Simulation summary

With DFT-r2SCAN, we obtain for scandium gold zinc carbide (Sc4AuZnC2) [P-6m2, No. 187] a ρλ figure of merit along the worst transport axis of 64.5 ×10⁻¹⁶ Ω m² and a transport spin polarization of -24 %.

Calculations on Y3RhZn8 intermetallic [R3m, No. 160] with DFT-r2SCAN yield a ρλ figure of merit along the worst transport axis of 53.8 ×10⁻¹⁶ Ω m².

Calculations on V6WRe intermetallic [P4/mmm, No. 123] with DFT-r2SCAN yield a ρλ figure of merit along the worst transport axis of 8.29 ×10⁻¹⁶ Ω m².

With DFT-r2SCAN, we obtain for Y2RuZn [P4/mmm] a ρλ figure of merit along the worst transport axis of 11.8 ×10⁻¹⁶ Ω m².

Calculations on Ni2Cu3Au2 intermetallic [C2/m, No. 12] with DFT-r2SCAN yield a ρλ figure of merit along the worst transport axis of 13.1 ×10⁻¹⁶ Ω m².

Calculations on Co2RhCl8 [C2/m] with r2SCAN+U+rVV10 yield a ρλ figure of merit along the worst transport axis of 762 ×10⁻¹⁶ Ω m².

With DFT-r2SCAN, we obtain for Ca4Y3S8 [C2/m] a ρλ figure of merit along the worst transport axis of 62.7 ×10⁻¹⁶ Ω m².

With DFT-r2SCAN, we obtain for Ti6FeRu intermetallic [I4/mmm, No. 139] a ρλ figure of merit along the worst transport axis of 18.8 ×10⁻¹⁶ Ω m².

Calculations on Ag3Au12Zn intermetallic [P4/mmm, No. 123] with DFT-r2SCAN yield a ρλ figure of merit along the worst transport axis of 10.8 ×10⁻¹⁶ Ω m².

Calculations on MnP-type WP [Pnma, No. 62] with DFT-r2SCAN yield a ρλ figure of merit along the worst transport axis of 27.6 ×10⁻¹⁶ Ω m².

Calculations on V3W4Mo [P4/mmm] with DFT-r2SCAN yield a ρλ figure of merit along the worst transport axis of 9.56 ×10⁻¹⁶ Ω m².

Calculations on Mg2Pd5As2 [P4/mmm] with DFT-r2SCAN yield a ρλ figure of merit along the worst transport axis of 23.1 ×10⁻¹⁶ Ω m².

With DFT-r2SCAN, we obtain for Pd6Cu5Al intermetallic [Cmmm, No. 65] a ρλ figure of merit along the worst transport axis of 14.8 ×10⁻¹⁶ Ω m².

Calculations on Sr8Ca intermetallic [I4/mmm, No. 139] with DFT-r2SCAN yield a ρλ figure of merit along the worst transport axis of 29.8 ×10⁻¹⁶ Ω m² and a transport spin polarization of 13 %.

Calculations on CaLa6Mg2 intermetallic [C2/m, No. 12] with DFT-r2SCAN yield a ρλ figure of merit along the worst transport axis of 40.6 ×10⁻¹⁶ Ω m² and a transport spin polarization of 10 %.

Calculations on Sc3PdCu2In3 intermetallic [P-62m, No. 189] with DFT-r2SCAN yield a ρλ figure of merit along the worst transport axis of 45.9 ×10⁻¹⁶ Ω m².